| Compound | Symmetry | Theory | Result |
|---|---|---|---|
| mercury thiogallate | Fmm2, orthorhombic | PBEsol | unit cell volume 614.5 Å³; number of atoms in the cell 28 |
| Al₇Co₃Ni₂Pt₂ | P2/m, monoclinic | r2SCAN | unit cell volume 174.5 Å³; number of formula units Z 1 |